rhombohedral TiIn3O6 (R3) by MACE-MPA-0 (machine-learned potential) -> volume of the conventional unit cell (hexagonal axes) 379.1 Å³, number of atoms in the cell 30, volume per atom 12.64 Å³
trigonal CdHgZn2Te4 (P3m1) by LDA -> volume of the conventional unit cell (8 atoms) 243.8 Å³, volume per atom 30.47 Å³
trigonal WMo5 (P-3m1) by EAM (force field) -> volume of the conventional unit cell (Z = 1) 94.27 Å³
hexagonal NdAgSn (P63mc) by PET-OMat-S (machine-learned potential) -> volume of the conventional unit cell (Z = 2) 154.2 Å³